Simulation summary

Ti3S4 (P63/m) / r2SCAN meta-GGA / energy below which phonons contribute half of the electrical resistivity at 77 K: 21 meV
CuInLa (#189) / r2SCAN meta-GGA / energy below which phonons contribute half of the electrical resistivity at 77 K: 9.3 meV